Calculated properties

| Formula | Space group | Case | Theory | Remark | Result |
|---|---|---|---|---|---|
| Sr₂OClF | C2/m, No. 12 | - | HSE | - | computed band gap 4.53 eV |
| ErNaS₂ | R3̄m, No. 166 | Er self-interstitial (Erᵢ) | HSE | further charges may be stable; 4f levels left out | (2+/1+) double donor level above the valence band 2.80 eV; (2+/1+) double donor level below the conduction band 0.46 eV |